First-principles data

According to r²SCAN+rVV10 with HSE06 band edges, Si3Ge (210) [diamond structure (310)]/MnO2 (100) has a valence band offset ΔE_v (positive if lower in MnO2) of 1.21 eV and a conduction band offset ΔE_c (positive if lower in MnO2) of 0.26 eV.

According to AM05, AgIn2Te3I(010) surface [#8] (thickness t = 11.1 Å) has a conduction band minimum below the vacuum level of 4.08 eV.

According to r²SCAN+rVV10, I4/m Ti5Se4(110) on P-3m1 La2O2Se(0001) has a minimum distance across the interface d_min of 1.93 Å and an interface dipole of 1.19 eV.

According to r²SCAN, BaSrMgSb2 [#36] has a NLO coefficient d_powder of 7.93 pm/V, a max. d_SHG (all polarizations parallel) of 12.5 pm/V and a Miller's rule coefficient Δ of 0.018 pm/V.

According to r²SCAN+rVV10, F-43m ZnS(110) on Pnnm RuAs2(001), fit 2 has an ideal work of separation of 1.01 J/m^2, a minimum distance across the interface d_min of 2.31 Å and an interface dipole of 0.409 eV.

At the DFT-LDA level, Pb2TeBr2 [R-3m] (remark: without LO-TO splitting) shows a highest phonon wavenumber at q = 0 (without LO–TO splitting) of 136 cm⁻¹.

At the r²SCAN level, ThMn2Ga2 [I4/mmm] shows a magnetization M of 0.00 μB per atom.

At the r²SCAN+rVV10 shifted to the HSE06 gap level, C13H15NO5 [#2] shows a n (λ = 589 nm, E at 43° to b) of 1.54, a RI at 589 nm (vibration direction 23° from a) of 1.84 and a principal index of refraction at λ = 589 nm with vibration direction 29° from c of 2.12.

According to r²SCAN, SrBi2O6 [#193] has an averaged Sr self-IFC of 85 N/m, an averaged Bi self-IFC of 468 N/m and an averaged O self-IFC of 175 N/m.

At the r²SCAN level, CrV2Te4 [#8] (remark: metallic, and in good metals electrons carry most of the heat) shows a Pugh's ratio B/G of 1.63, a longitudinal sound velocity of 4.02 km/s, a transverse acoustic velocity of 2.33 km/s, an average sound velocity of 2.59 km/s, a T_Debye of 264 K and an amorphous limit of the lattice thermal conductivity of 0.57 W/(m K).

According to r²SCAN+rVV10, La2YMgO [#123] has a L* (CIELAB colour) of 84, an a* (CIELAB colour) of -4, a CIELAB yellow-blue coordinate b* of 6 and a C* (CIELAB color) of 8.

According to GGA-PBEsol, Cu12Si5 [#155] has a ΔE_f of -0.04 eV per atom.

According to r²SCAN+U, SrLaFeTiO6 [#216] has a Neel temperature of 54 K, a T_MF of 74 K, an asymptotic Curie temperature of -101 K, a magnon bandwidth of 9.0 meV and a largest spin-wave velocity of 6.2 km/s.

At the r²SCAN level, Sc2Hf3Zr [#15] shows a ΔE_f of 0.05 eV per atom.

According to r²SCAN, wurtz-stannite Ag2CdSiS4(110) surface (outermost layer Cd, subsurface S) has a theoretical forbidden gap width at the crystal surface of 1.52 eV.

According to BLYP, substitutional antimony on the germanium site (site 6 of 8) in SnGe2 [#8] (1 out of 24) has a DOS within ~0.4 eV of E_F of 0.194 states/eV per atom.

At the r²SCAN level, Ca2MgGa3 [#8] shows a L* (CIELAB colour) of 82, an a* (CIELAB colour) of -1, a CIELAB yellow-blue coordinate b* of 0.00 and a C* (CIELAB color) of 1.

According to r²SCAN+U, BaMnO2Br [#63] (evaluated at temperature T = 300 K) has a lattice thermal conductivity (k_L) of 4.9 W/(m K), a phonon thermal conductivity of the isotopically pure crystal of 5.0 W/(m K), a lattice thermal conductivity of a polycrystal with 100 nm grains of 4.1 W/(m K), a phonon thermal diffusivity of 3.1 mm²/s, a constant-volume heat capacity of 1.58 MJ/(m³ K) and a heat-capacity-weighted phonon–phonon linewidth in per cent of frequency of 1.7.

According to r²SCAN, Ti3Te3S [#11] has a Bader partial charge averaged over Ti sites of 1.43 e, a Bader partial charge averaged over Te sites of -0.87 e and a Bader partial charge averaged over S sites of -1.68 e.

At the r²SCAN level, the TaNi3/ZnSe (110) interface shows a specific interfacial energy of 1.41 J/m^2.

At the r²SCAN level, CaMn4Fe3O12 [#204] shows a mass per unit volume of 5.29 g/cm3, a formation energy with respect to competing phases of 92 meV atom⁻¹, an atomisation energy per atom of 5.14 eV per atom and a DOS at E_F of 0.27 per eV per atom.

At the r²SCAN level, Ca2Cu4GeSi3 [#115] shows a reflectance dip wavelength of 460 nm and a reflectance at the local minimum of the reflection spectrum of 33 %.

According to r²SCAN, Ca3YPd4 [#229] has a mass per unit volume of 6.18 g/cm3, a formation energy with respect to competing phases of 16 meV atom⁻¹, an atomisation energy per atom of 4.07 eV per atom and a DOS at E_F of 0.30 per eV per atom.

According to r²SCAN, Ba6In2P [#14] has a Ba 5p orbital occupancy per atom of 6.0, an occupied Ba 5p band center relative to the Fermi level of -14.34 eV, an In 5s orbital occupancy per atom of 1.7, an occupied In 5s band center relative to the Fermi level of -4.80 eV, an In 5p orbital occupancy per atom of 3.2 and an occupied In 5p band center relative to the Fermi level of -0.66 eV.